Calculations on Zn$_2$InNbO$_6$ (space group R3, no. 146) with r²SCAN+rVV10 yield a density of 6.39 g/cm³, an energy above competing phases of 45 meV/atom and a cohesive energy of 5.15 eV/atom.